Calculated properties

At the r2SCAN+U level, AlVO3 (space group Pnma) shows a G-modulus of 133 GPa, a Young's modulus of 338 GPa, a Poisson ratio (ν) of 0.27, a crystal density of 4.71 g cm⁻³, a B of 240 GPa and a universal anisotropic index of 0.11.

At the r2SCAN+U level, Fe2O9S2 (space group Cmce) shows a G-modulus of 28 GPa and a Young's modulus of 70 GPa.

According to r2SCAN, Mo5TiZr2N3 (space group P4/mmm) has a G-modulus of 147 GPa and a Young's modulus of 374 GPa.

According to r2SCAN, Y3Ge5 (space group Fdd2) has a G-modulus of 47 GPa and a Young's modulus of 116 GPa.

According to r2SCAN, IrMgLi2 (space group P-43m) has a G-modulus of 30.6 GPa, a Young's modulus of 79.5 GPa, a Poisson ratio (ν) of 0.30, a crystal density of 6.58 g cm⁻³, a B of 66.4 GPa and a universal anisotropic index of 3.0.

At the r2SCAN level, HfPd2Zn (space group I4/mmm) shows a G-modulus of 54.7 GPa, a Young's modulus of 148 GPa, a Poisson ratio (ν) of 0.35, a crystal density of 12 g cm⁻³, a B of 168 GPa and a universal anisotropic index of 2.2.

According to r2SCAN, CaPdO3 (space group Cmcm) has a G-modulus of 82.5 GPa, a Young's modulus of 211 GPa, a Poisson ratio (ν) of 0.28, a crystal density of 5.76 g cm⁻³, a B of 160 GPa and a universal anisotropic index of 0.53.

At the r2SCAN level, Au2Eu (space group Imma) shows a G-modulus of 21.4 GPa, a Young's modulus of 58.3 GPa, a Poisson ratio (ν) of 0.36, a crystal density of 12.8 g cm⁻³, a B of 65.7 GPa and a universal anisotropic index of 0.74.

According to r2SCAN, Al2Cu4Ce (space group I4/mmm) has a G-modulus of 54 GPa and a Young's modulus of 139 GPa.

According to r2SCAN, TaMnRhGa (space group F-43m) has a G-modulus of 121 GPa, a Young's modulus of 311 GPa, a Poisson ratio (ν) of 0.28, a crystal density of 12.2 g cm⁻³, a B of 238 GPa and a universal anisotropic index of 0.06.

According to r2SCAN, MgPd8Sb2 (space group Immm) has a G-modulus of 45.9 GPa, a Young's modulus of 124 GPa, a Poisson ratio (ν) of 0.36, a crystal density of 10.2 g cm⁻³, a B of 142 GPa and a universal anisotropic index of 0.79.

According to r2SCAN, Re2RuO6 (space group P321) has a G-modulus of 149 GPa and a Young's modulus of 380 GPa.

According to r2SCAN+rVV10, In3Na7Se8 (space group P-1) has a G-modulus of 12.7 GPa, a Young's modulus of 32.7 GPa, a Poisson ratio (ν) of 0.29, a crystal density of 4.07 g cm⁻³, a B of 24.6 GPa and a universal anisotropic index of 0.91.

According to r2SCAN, AlN (aluminum nitride) (space group P4_2/mnm) has a G-modulus of 109 GPa and a Young's modulus of 276 GPa. Experimentally, AlN (P63mc) has a shear modulus of 131 GPa (ceramic, average over several tests, plate impact tests) and a Young's modulus of 308 GPa (ceramic, 298 K, dense).

At the r2SCAN+rVV10 level, Bi3Sr4Ba2O2 (space group I4/mmm) shows a G-modulus of 17.6 GPa, a Young's modulus of 45.7 GPa, a Poisson ratio (ν) of 0.30, a crystal density of 5.99 g cm⁻³, a B of 38.3 GPa and a universal anisotropic index of 1.3.

According to r2SCAN+rVV10, MgHgTe2 (space group P3m1) has a G-modulus of 12.5 GPa, a Young's modulus of 34.1 GPa, a Poisson ratio (ν) of 0.36, a crystal density of 5.85 g cm⁻³, a B of 40.4 GPa and a universal anisotropic index of 0.32.

At the r2SCAN+rVV10 level, Au2GeS3 (space group Cmc2_1) shows a G-modulus of 12.5 GPa, a Young's modulus of 32.2 GPa, a Poisson ratio (ν) of 0.29, a crystal density of 6.76 g cm⁻³, a B of 20.6 GPa and a universal anisotropic index of 3.3.

According to r2SCAN, MnZn3S4 (space group P3m1) has a G-modulus of 29.5 GPa, a Young's modulus of 78.1 GPa, a Poisson ratio (ν) of 0.32, a crystal density of 3.93 g cm⁻³, a B of 72.9 GPa and a universal anisotropic index of 0.25.

At the r2SCAN level, GaPd6Y (space group P4/mmm) shows a G-modulus of 46.5 GPa, a Young's modulus of 127 GPa, a Poisson ratio (ν) of 0.36, a crystal density of 10.4 g cm⁻³, a B of 153 GPa and a universal anisotropic index of 1.4.

According to r2SCAN, Fe4CoGa2 (space group R-3m) has a G-modulus of 64.9 GPa, a Young's modulus of 170 GPa, a Poisson ratio (ν) of 0.31, a crystal density of 8.26 g cm⁻³, a B of 147 GPa and a universal anisotropic index of 2.7.

At the r2SCAN level, RhMgLaGe2 (space group I-4m2) shows a G-modulus of 56.5 GPa, a Young's modulus of 142 GPa, a Poisson ratio (ν) of 0.26, a crystal density of 6.90 g cm⁻³, a B of 99.6 GPa and a universal anisotropic index of 0.15.

According to r2SCAN+rVV10, Sn5PbO12 (space group Cmmm) has a G-modulus of 89 GPa and a Young's modulus of 232 GPa.

According to r2SCAN+rVV10, ordered NaIn0.5Ga0.5Ge2N4 (space group P1) has a G-modulus of 78 GPa and a Young's modulus of 200 GPa.

According to r2SCAN+U, La2MnCrO6 (space group P-1) has a G-modulus of 82.7 GPa, a Young's modulus of 213 GPa, a Poisson ratio (ν) of 0.29, a crystal density of 6.64 g cm⁻³, a B of 165 GPa and a universal anisotropic index of 0.14.